Calculated properties

MoCo2Pt (I4/mmm, #139) / PBEsol / magnetic moment: 0.00 μB/atom
LaNiO2(O2) (P-1, #2) / r2SCAN+U / magnetic moment: 0.00 μB/atom
BaAcCrO4 (I4mm, #107) / r2SCAN+U shifted to the HSE06 gap / refractive index extrapolated to infinite wavelength: 2.09 / high-frequency dielectric constant: 4.37 / n at 589 nm: 2.14 / long-wavelength birefringence: 0.041 / birefringence at a wavelength of 589 nm: 0.045 / Abbe number: 33
film of InGaO3(0001) [P63/mmc] on ZnSnF6(01-12) [R-3] / r2SCAN+rVV10 / work of separation: 0.887 J/m2 / closest atomic contact across the interface: 1.98 Å / interface dipole potential step ΔV: -1.69 eV
K2Bi2PaS6 (C2/m, #12) / r2SCAN+rVV10 / Pa atomic magnetic moment μ(Pa): 0.92 μ_B
Ni2Mo3O8 (P63mc, #186) / r2SCAN+U / a-axis thermal pressure coefficient at 300 K: 3.2 MPa/K / thermal pressure slope ∂Pth/∂T along b at 300 K: 3.2 MPa/K / thermal pressure slope ∂Pth/∂T along c at 300 K: 2.3 MPa/K
SrSi6N8(010) [Imm2]/Zn2PN3(100) [Cmc21] interface / r2SCAN+rVV10 with HSE06 band edges / barrier height for holes going from SrSi6N8 to Zn2PN3: -0.03 eV / barrier height for electrons going from Zn2PN3 to SrSi6N8: 0.20 eV
In3AsS3 (Cm, #8), +3% uniaxial strain along [001] / PBEsol / lowest zone-centre optic mode frequency (negative when imaginary): 27.15 cm-1
ordered Ga0.4Sc0.6N (R3m, #160) / rMS-RPBEl / V/N: 13.6 Å^3/atom
FeSi2 (C2/m) / r²SCAN / elastic tensor component C11: 416 GPa / elastic tensor component C12: 128 GPa / elastic tensor component C13: 108 GPa / elastic tensor component C23: 113 GPa / elastic tensor component C33: 318 GPa
Lu6Si4O17 (P2/c, #13) / r²SCAN / conduction-band Fröhlich electron–phonon coupling constant: 2.15 / electron-polaron binding energy Eb: 146 meV / polaron effective mass m*p (electron): 0.75 m₀ / valence-band Fröhlich constant: 7.75 / averaged LO-phonon energy ELO: 66 meV
MgAgP (P63/mmc) / r²SCAN / NN Ag–P separation: 2.45 Å / NN Mg–Ag separation: 3.00 Å
ordered ReS0.75Se1.25 (P3m1, #156) / HSE06+D3(BJ) / second-order elastic constant C33: 96.15 GPa / second-order elastic constant C44: 28.34 GPa / νH: 0.246
C8H6Cl2Cu2N4 (P21/c, #14) / r2SCAN+rVV10 / elastic tensor component C11: 27.8 GPa / elastic tensor component C12: 22.1 GPa / elastic tensor component C13: 21.0 GPa / elastic tensor component C22: 24.4 GPa / elastic tensor component C23: 16.2 GPa / elastic tensor component C33: 31.5 GPa
Ba3Bi2Te2S4 (R-3m, #166) / r2SCAN and r2SCAN+rVV10 / highest LO frequency of the IR-active modes: 266 cm-1
ZnH2Se2O8 (P21/c, #14) / r²SCAN / 3d-projected electron count per Zn site in the occupied bands: 9.9 / centroid of the occupied Zn 3d PDOS (E_VBM = 0): -3.50 eV / 1s-projected electron count per H site in the occupied bands: 0.3 / centroid of the occupied H 1s PDOS (E_VBM = 0): -7.18 eV / 4p-projected electron count per Se site in the occupied bands: 1.4 / centroid of the occupied Se 4p PDOS (E_VBM = 0): -5.55 eV